{"compound": "Na2SrU2O7", "space_group": "I4/mmm", "method": "r2SCAN+U", "largest sphere-integrated spin magnetic moment [μB]": 0.87}